First-principles data

DFT (r2SCAN) predicts that RuC4O4 (Ibam, #72) has an ε∞ (r2SCAN) of 3.57.

DFT (r2SCAN) predicts that Mg3ZnO4 (I4/mmm, #139) has an ε∞ (r2SCAN) of 3.40.